Computed values

Zr2Ta (C2/m) was studied in r2SCAN, where its unscreened free-carrier plasma energy ħω_p equals 3.67 eV, its minimum Drude plasma frequency over polarization directions equals 2.89 eV, its lowest bulk plasmon energy equals 17.96 eV, its localized surface plasmon resonance quality factor −ε1/ε2 at 633 nm equals 0.23, its total solar absorptance of an opaque surface equals 36 % and its visible light transmittance of a 10 nm film equals 23 %.

BaLaMg2Sn2 (P-3m1) was studied in r2SCAN, where its unscreened free-carrier plasma energy ħω_p equals 2.68 eV, its minimum Drude plasma frequency over polarization directions equals 1.24 eV, its lowest bulk plasmon energy equals 11.20 eV, its total solar absorptance of an opaque surface equals 53 %, its visible light transmittance of a 10 nm film equals 28 % and its width of the energy range where the principal components of Re ε differ in sign equals 0.11 eV.

Within r2SCAN, Ti2MnSi2 (P4/mbm) is found to have an unscreened free-carrier plasma energy ħω_p of 3.10 eV, a lowest bulk plasmon energy of 18.66 eV, a total solar absorptance of an opaque surface of 47 %, a visible light transmittance of a 10 nm film of 27 %, a width of the energy range where the principal components of Re ε differ in sign of 0.00 eV and an average interband contribution to Im(ε) in the 800–2500 nm range of 33.

GaHf4Se8 (R-3m, rhombohedral) was studied in r2SCAN+rVV10, where its unscreened free-carrier plasma energy ħω_p equals 2.30 eV, its minimum Drude plasma frequency over polarization directions equals 0.62 eV, its lowest bulk plasmon energy equals 0.94 eV, its width of the transparency window above the plasmon equals 0.69 eV, its total solar absorptance of an opaque surface equals 67 % and its visible light transmittance of a 10 nm film equals 38 %.

ScMg15 (P-6m2, hexagonal) was studied in r2SCAN, where its unscreened free-carrier plasma energy ħω_p equals 4.30 eV, its minimum Drude plasma frequency over polarization directions equals 3.17 eV, its lowest bulk plasmon energy equals 11.00 eV, its localized surface plasmon resonance quality factor −ε1/ε2 at 633 nm equals 1.7, its total solar absorptance of an opaque surface equals 16 % and its visible light transmittance of a 10 nm film equals 23 %.

Nb4GaB2P (P-6m2, hexagonal) was studied in r2SCAN, where its unscreened free-carrier plasma energy ħω_p equals 2.17 eV, its minimum Drude plasma frequency over polarization directions equals 2.05 eV, its lowest bulk plasmon energy equals 20.40 eV, its total solar absorptance of an opaque surface equals 48 %, its visible light transmittance of a 10 nm film equals 23 % and its width of the energy range where the principal components of Re ε differ in sign equals 0.00 eV.

Within r2SCAN, TbCuAs2 (P4/nmm, tetragonal) is found to have an unscreened free-carrier plasma energy ħω_p of 5.33 eV, a minimum Drude plasma frequency over polarization directions of 1.24 eV, a lowest bulk plasmon energy of 17.12 eV, a total solar absorptance of an opaque surface of 46 %, a visible light transmittance of a 10 nm film of 38 % and a width of the energy range where the principal components of Re ε differ in sign of 0.97 eV.

HfPd2Ga2 (Pmmn, orthorhombic) was studied in r2SCAN, where its unscreened free-carrier plasma energy ħω_p equals 3.89 eV, its minimum Drude plasma frequency over polarization directions equals 2.39 eV, its lowest bulk plasmon energy equals 13.53 eV, its total solar absorptance of an opaque surface equals 41 %, its visible light transmittance of a 10 nm film equals 27 % and its width of the energy range where the principal components of Re ε differ in sign equals 0.00 eV.

CaZn5 (Pnma, orthorhombic) was studied in r2SCAN, where its unscreened free-carrier plasma energy ħω_p equals 3.79 eV, its minimum Drude plasma frequency over polarization directions equals 3.11 eV, its lowest bulk plasmon energy equals 11.52 eV, its localized surface plasmon resonance quality factor −ε1/ε2 at 633 nm equals 0.11, its total solar absorptance of an opaque surface equals 36 % and its visible light transmittance of a 10 nm film equals 17 %.

Within r2SCAN, MoRh6Pt (P4/mmm, tetragonal) is found to have an unscreened free-carrier plasma energy ħω_p of 6.19 eV, a minimum Drude plasma frequency over polarization directions of 5.57 eV, a lowest bulk plasmon energy of 9.25 eV, a localized surface plasmon resonance quality factor −ε1/ε2 at 633 nm of 0.58, a total solar absorptance of an opaque surface of 23 % and a visible light transmittance of a 10 nm film of 9 %.

LaYSeS (R3m) was studied in r2SCAN, where its unscreened free-carrier plasma energy ħω_p equals 3.61 eV, its minimum Drude plasma frequency over polarization directions equals 2.42 eV, its lowest bulk plasmon energy equals 11.87 eV, its localized surface plasmon resonance quality factor −ε1/ε2 at 633 nm equals 1.2, its total solar absorptance of an opaque surface equals 40 % and its visible light transmittance of a 10 nm film equals 70 %.

Er2Os3Ga10 (P4/mbm, tetragonal) was studied in r2SCAN, where its unscreened free-carrier plasma energy ħω_p equals 1.44 eV, its lowest bulk plasmon energy equals 16.95 eV, its total solar absorptance of an opaque surface equals 52 %, its visible light transmittance of a 10 nm film equals 24 %, its width of the energy range where the principal components of Re ε differ in sign equals 0.00 eV and its average interband contribution to Im(ε) in the 800–2500 nm range equals 22.

Within r2SCAN, PdAl7 (Cmcm, orthorhombic) is found to have an unscreened free-carrier plasma energy ħω_p of 7.17 eV, a minimum Drude plasma frequency over polarization directions of 6.99 eV, a lowest bulk plasmon energy of 16.52 eV, a localized surface plasmon resonance quality factor −ε1/ε2 at 633 nm of 1.7, a total solar absorptance of an opaque surface of 14 % and a visible light transmittance of a 10 nm film of 10 %.

Rh2ZnGa (Fm-3m) was studied in r2SCAN, where its unscreened free-carrier plasma energy ħω_p equals 6.07 eV, its lowest bulk plasmon energy equals 14.28 eV, its total solar absorptance of an opaque surface equals 43 %, its visible light transmittance of a 10 nm film equals 26 % and its average interband contribution to Im(ε) in the 800–2500 nm range equals 13.

Sc6Sb2As3Te (C2/m, monoclinic) was studied in r2SCAN, where its unscreened free-carrier plasma energy ħω_p equals 3.13 eV, its minimum Drude plasma frequency over polarization directions equals 2.89 eV, its lowest bulk plasmon energy equals 16.62 eV, its total solar absorptance of an opaque surface equals 59 %, its visible light transmittance of a 10 nm film equals 36 % and its width of the energy range where the principal components of Re ε differ in sign equals 0.00 eV.

CeMg2Si2-type BaPd2As2 was studied in r2SCAN, where its unscreened free-carrier plasma energy ħω_p equals 4.23 eV, its minimum Drude plasma frequency over polarization directions equals 3.19 eV, its lowest bulk plasmon energy equals 12.40 eV, its total solar absorptance of an opaque surface equals 53 %, its visible light transmittance of a 10 nm film equals 43 % and its width of the energy range where the principal components of Re ε differ in sign equals 0.00 eV.

Within r2SCAN, AuGeSi (Amm2, orthorhombic) is found to have an unscreened free-carrier plasma energy ħω_p of 4.35 eV, a minimum Drude plasma frequency over polarization directions of 1.96 eV, a lowest bulk plasmon energy of 12.51 eV, an interband absorption onset energy of 0.88 eV, a total solar absorptance of an opaque surface of 56 % and a visible light transmittance of a 10 nm film of 32 %.

Sc6GeSi2Se3 (C2/m, monoclinic) was studied in r2SCAN, where its unscreened free-carrier plasma energy ħω_p equals 2.58 eV, its minimum Drude plasma frequency over polarization directions equals 2.32 eV, its lowest bulk plasmon energy equals 17.45 eV, its total solar absorptance of an opaque surface equals 56 %, its visible light transmittance of a 10 nm film equals 36 % and its width of the energy range where the principal components of Re ε differ in sign equals 0.00 eV.

Within r2SCAN, Ca5Mg4Rh4 (I4/m, tetragonal) is found to have an unscreened free-carrier plasma energy ħω_p of 3.03 eV, a minimum Drude plasma frequency over polarization directions of 2.89 eV, a lowest bulk plasmon energy of 6.43 eV, a localized surface plasmon resonance quality factor −ε1/ε2 at 633 nm of 0.37, a total solar absorptance of an opaque surface of 38 % and a visible light transmittance of a 10 nm film of 29 %.

Within r2SCAN, La2Pd2Ga (C2/m, monoclinic) is found to have an unscreened free-carrier plasma energy ħω_p of 2.86 eV, a minimum Drude plasma frequency over polarization directions of 2.18 eV, a lowest bulk plasmon energy of 12.17 eV, a localized surface plasmon resonance quality factor −ε1/ε2 at 633 nm of 0.53, a total solar absorptance of an opaque surface of 39 % and a visible light transmittance of a 10 nm film of 35 %.

Within r2SCAN, Zr3Ni2RhAl3 (P-62m, hexagonal) is found to have an unscreened free-carrier plasma energy ħω_p of 3.35 eV, a minimum Drude plasma frequency over polarization directions of 2.14 eV, a lowest bulk plasmon energy of 16.44 eV, a total solar absorptance of an opaque surface of 44 %, a visible light transmittance of a 10 nm film of 17 % and a width of the energy range where the principal components of Re ε differ in sign of 0.00 eV.

Pd7P2Te (I4/mmm, tetragonal) was studied in r2SCAN, where its unscreened free-carrier plasma energy ħω_p equals 4.35 eV, its minimum Drude plasma frequency over polarization directions equals 2.32 eV, its lowest bulk plasmon energy equals 16.33 eV, its localized surface plasmon resonance quality factor −ε1/ε2 at 633 nm equals 0.19, its total solar absorptance of an opaque surface equals 41 % and its visible light transmittance of a 10 nm film equals 33 %.

Within r2SCAN, Sc2CoCu (P4/mmm, tetragonal) is found to have an unscreened free-carrier plasma energy ħω_p of 5.26 eV, a minimum Drude plasma frequency over polarization directions of 5.14 eV, a lowest bulk plasmon energy of 13.38 eV, a localized surface plasmon resonance quality factor −ε1/ε2 at 633 nm of 0.00, a total solar absorptance of an opaque surface of 46 % and a visible light transmittance of a 10 nm film of 35 %.

Within r2SCAN, Ca3Rh4In4 (I-43m) is found to have an unscreened free-carrier plasma energy ħω_p of 2.14 eV, a lowest bulk plasmon energy of 10.59 eV, a localized surface plasmon resonance quality factor −ε1/ε2 at 633 nm of 0.51, a total solar absorptance of an opaque surface of 42 %, a visible light transmittance of a 10 nm film of 38 % and an average interband contribution to Im(ε) in the 800–2500 nm range of 38.

Within r2SCAN, V6Mo5As (Immm, orthorhombic) is found to have an unscreened free-carrier plasma energy ħω_p of 3.45 eV, a minimum Drude plasma frequency over polarization directions of 3.19 eV, a lowest bulk plasmon energy of 12.74 eV, a total solar absorptance of an opaque surface of 36 %, a visible light transmittance of a 10 nm film of 14 % and a width of the energy range where the principal components of Re ε differ in sign of 0.00 eV.

PdAg6Zn10 (P-31m) was studied in r2SCAN, where its unscreened free-carrier plasma energy ħω_p equals 6.10 eV, its minimum Drude plasma frequency over polarization directions equals 5.48 eV, its lowest bulk plasmon energy equals 10.47 eV, its localized surface plasmon resonance quality factor −ε1/ε2 at 633 nm equals 1.0, its total solar absorptance of an opaque surface equals 22 % and its visible light transmittance of a 10 nm film equals 23 %.

SrIrPdGaSn (P4/nmm, tetragonal) was studied in r2SCAN, where its unscreened free-carrier plasma energy ħω_p equals 4.56 eV, its minimum Drude plasma frequency over polarization directions equals 3.23 eV, its lowest bulk plasmon energy equals 12.38 eV, its localized surface plasmon resonance quality factor −ε1/ε2 at 633 nm equals 0.56, its total solar absorptance of an opaque surface equals 36 % and its visible light transmittance of a 10 nm film equals 36 %.

NiCu2Au (I-4m2) was studied in r2SCAN, where its unscreened free-carrier plasma energy ħω_p equals 6.05 eV, its minimum Drude plasma frequency over polarization directions equals 5.93 eV, its localized surface plasmon resonance quality factor −ε1/ε2 at 633 nm equals 0.37, its total solar absorptance of an opaque surface equals 34 %, its visible light transmittance of a 10 nm film equals 24 % and its width of the energy range where the principal components of Re ε differ in sign equals 0.00 eV.

Mn2Pt5Cu (I4/mmm) was studied in r2SCAN, where its unscreened free-carrier plasma energy ħω_p equals 5.38 eV, its minimum Drude plasma frequency over polarization directions equals 4.76 eV, its localized surface plasmon resonance quality factor −ε1/ε2 at 633 nm equals 0.07, its total solar absorptance of an opaque surface equals 36 %, its visible light transmittance of a 10 nm film equals 17 % and its width of the energy range where the principal components of Re ε differ in sign equals 0.00 eV.

La2HgGe2 (P4/mbm) was studied in r2SCAN, where its unscreened free-carrier plasma energy ħω_p equals 2.75 eV, its lowest bulk plasmon energy equals 12.64 eV, its total solar absorptance of an opaque surface equals 47 %, its visible light transmittance of a 10 nm film equals 24 %, its width of the energy range where the principal components of Re ε differ in sign equals 0.00 eV and its average interband contribution to Im(ε) in the 800–2500 nm range equals 24.

Within r2SCAN, MgZr2Cu2 (P4/mbm, tetragonal) is found to have an unscreened free-carrier plasma energy ħω_p of 2.78 eV, a minimum Drude plasma frequency over polarization directions of 2.06 eV, a lowest bulk plasmon energy of 14.63 eV, a localized surface plasmon resonance quality factor −ε1/ε2 at 633 nm of 0.18, a total solar absorptance of an opaque surface of 42 % and a visible light transmittance of a 10 nm film of 26 %.

Within r2SCAN, PrAuPb (P63/mmc, hexagonal) is found to have an unscreened free-carrier plasma energy ħω_p of 2.60 eV, a minimum Drude plasma frequency over polarization directions of 1.73 eV, a lowest bulk plasmon energy of 10.92 eV, a localized surface plasmon resonance quality factor −ε1/ε2 at 633 nm of 0.17, a total solar absorptance of an opaque surface of 44 % and a visible light transmittance of a 10 nm film of 30 %.